DFT results

Zn2AlO2N (Cmc21), electrons | r2SCAN + SOC | (S²σ/τ)_max at room temperature: 2.1 ×10¹⁰ W/(m K² s) | (S²σ/τ)_max at T = 600 K: 5.9 ×10¹⁰ W/(m K² s) | (S²σ/τ)_max at T = 900 K: 11 ×10¹⁰ W/(m K² s)
hexagonal CdLiBO$_3$, electron carriers | HSE06 + SOC | (S²σ/τ)_max at room temperature: 3.0 ×10¹⁰ W/(m K² s) | (S²σ/τ)_max at T = 600 K: 8.2 ×10¹⁰ W/(m K² s) | (S²σ/τ)_max at T = 900 K: 15 ×10¹⁰ W/(m K² s)
Ca$_2$VO$_7$As (Cm, No. 8), electron carriers | HSE06 + SOC (remark: The electrons are so heavy that they may hop rather than move in bands, which the calculation assumes) | (S²σ/τ)_max at room temperature: 13 ×10¹⁰ W/(m K² s) | (S²σ/τ)_max at T = 600 K: 13 ×10¹⁰ W/(m K² s) | (S²σ/τ)_max at T = 900 K: 10 ×10¹⁰ W/(m K² s)
HfCa$_2$S$_4$ (Cmmm, No. 65), valence-band holes | r2SCAN + SOC | (PF/τ)_max (300 K, abs(S) ≥ 100 μV/K): 13 ×10¹⁰ W/(m K² s)
CdSnSbP (I212121), electrons | HSE06 + SOC | (S²σ/τ)_max at room temperature: 2.2 ×10¹⁰ W/(m K² s) | (S²σ/τ)_max at T = 600 K: 8.0 ×10¹⁰ W/(m K² s) | (S²σ/τ)_max at T = 900 K: 17 ×10¹⁰ W/(m K² s)
PdMgLa$_2$O$_6$ (P2$_1$/c, No. 14), valence-band holes | HSE06 + SOC | (S²σ/τ)_max at room temperature: 12 ×10¹⁰ W/(m K² s) | (S²σ/τ)_max at T = 600 K: 18 ×10¹⁰ W/(m K² s) | (S²σ/τ)_max at T = 900 K: 18 ×10¹⁰ W/(m K² s)
C4H7N8NaO3 (P-1), electrons | HSE06 + SOC | (S²σ/τ)_max at room temperature: 7.9 ×10¹⁰ W/(m K² s) | (S²σ/τ)_max at T = 600 K: 11 ×10¹⁰ W/(m K² s) | (S²σ/τ)_max at T = 900 K: 12 ×10¹⁰ W/(m K² s)
PbIn$_4$Sr$_3$ (Cmcm, No. 63), electron carriers | HSE06 + SOC | (S²σ/τ)_max at room temperature: 0.78 ×10¹⁰ W/(m K² s) | (S²σ/τ)_max at T = 600 K: 2.1 ×10¹⁰ W/(m K² s) | (S²σ/τ)_max at T = 900 K: 2.4 ×10¹⁰ W/(m K² s)
Cd$_2$SeS (P3m1, No. 156), valence-band holes | r2SCAN + SOC | (PF/τ)_max (300 K, abs(S) ≥ 100 μV/K): 5.3 ×10¹⁰ W/(m K² s) | (PF/τ)_max (600 K, abs(S) ≥ 100 μV/K): 18 ×10¹⁰ W/(m K² s)
NbAlO$_4$ (P2/c, No. 13), electron carriers | r2SCAN + SOC | (S²σ/τ)_max at room temperature: 14 ×10¹⁰ W/(m K² s) | (S²σ/τ)_max at T = 600 K: 32 ×10¹⁰ W/(m K² s) | (S²σ/τ)_max at T = 900 K: 38 ×10¹⁰ W/(m K² s)
RhNbGe (Pnma, No. 62), electron carriers | r2SCAN + SOC (remark: The undoped crystal's own electrons and holes change the coefficient by 10 μV/K or more up to 10²¹ per cm³ at 300 K, up to 10²¹ at 600 K and up to 10²¹ at 900 K, and the second set's often at heavier doping and lower temperature too. Those values, of which some even have their sign reversed, hang on the overlap, and on giving electrons and holes the same relaxation time. HSE06 gives these bands no gap) | (S²σ/τ)_max at room temperature: 0.80 ×10¹⁰ W/(m K² s) | (S²σ/τ)_max at T = 600 K: 0.78 ×10¹⁰ W/(m K² s) | (S²σ/τ)_max at T = 900 K: 0.58 ×10¹⁰ W/(m K² s)
In4GeS3 (I4/mmm), electrons | r2SCAN + SOC (remark: The undoped crystal's own electrons and holes change the coefficient by 10 μV/K or more up to 10²¹ per cm³ at 300 K, up to 10²¹ at 600 K and up to 10²¹ at 900 K, and the second set's often at heavier doping and lower temperature too. Those values hang on the overlap, and on giving electrons and holes the same relaxation time. r2SCAN can close a real gap. HSE06 gives these bands no gap) | (S²σ/τ)_max at room temperature: 0.33 ×10¹⁰ W/(m K² s) | (S²σ/τ)_max at T = 600 K: 1.3 ×10¹⁰ W/(m K² s) | (S²σ/τ)_max at T = 900 K: 2.9 ×10¹⁰ W/(m K² s)